First-principles data

| Compound | Symmetry | experiment | Method | Result |
|---|---|---|---|---|
| MoCrF₅ | P2₁/c, monoclinic | - | r2SCAN+U | distance to the convex hull 138 meV/atom; density 3.92 g/cm³ |
| WTe₂ | P-6m2, hexagonal | WTe2 (Pmn21): formation enthalpy = -38 kJ/mol (single crystal, 298.15 K, fluorine combustion calorimetry); WTe2 (orthorhombic, Pmn21): density = 9.43 g/cm³ (298 K) | r2SCAN+rVV10 | distance to the convex hull 40 meV/atom; energy of cohesion 4.54 eV/atom; density 9.28 g/cm³; formation energy per atom including spin-orbit coupling -0.044 eV/atom |
| C15H10Cl3NO2 | P-1 | - | r2SCAN+rVV10 | distance to the convex hull 282 meV/atom; energy of cohesion 5.12 eV/atom; density 1.67 g/cm³ |
| UCa₄K₂Si₄O₁₆ | P-1, triclinic | - | r2SCAN | distance to the convex hull 3 meV/atom; energy of cohesion 6.12 eV/atom; density 3.59 g/cm³; formation energy per atom including spin-orbit coupling -3.176 eV/atom |
| NpCrYO₆ | P-31c, trigonal | - | r2SCAN+U | distance to the convex hull 35 meV/atom; density 6.70 g/cm³ |
| Cs₂B₆H₆ | Fm-3m, cubic | - | r2SCAN | distance to the convex hull 28 meV/atom; energy of cohesion 4.12 eV/atom; density 2.55 g/cm³ |
| BiGdLi₄O₆ | C2, monoclinic | - | r2SCAN | distance to the convex hull 56 meV/atom; energy of cohesion 4.56 eV/atom; density 5.94 g/cm³; formation energy per atom including spin-orbit coupling -2.053 eV/atom |
| AlGaSb₂ | P-4m2, tetragonal | - | r2SCAN+rVV10 | distance to the convex hull 4 meV/atom; energy of cohesion 3.31 eV/atom; density 4.90 g/cm³; formation energy per atom including spin-orbit coupling -0.217 eV/atom |
| ZnCoTeO₃Br₂ | Pccn, orthorhombic | - | r2SCAN+U+rVV10 | distance to the convex hull 0.0 meV/atom; density 4.77 g/cm³; formation energy per atom including spin-orbit coupling -1.157 eV/atom |
| ZnTl₂Br₈ | C2/m, monoclinic | - | r2SCAN+rVV10 | distance to the convex hull 66 meV/atom; energy of cohesion 2.29 eV/atom; density 5.23 g/cm³; formation energy per atom including spin-orbit coupling -0.622 eV/atom |
| K2CoSe2 | Ibam | - | r2SCAN+rVV10 | distance to the convex hull 0.0 meV/atom; energy of cohesion 3.44 eV/atom; density 3.48 g/cm³ |
| Cu2MoTe4 | I-42m | - | r2SCAN+rVV10 | distance to the convex hull 53 meV/atom; energy of cohesion 3.59 eV/atom; density 6.31 g/cm³; formation energy per atom including spin-orbit coupling -0.113 eV/atom |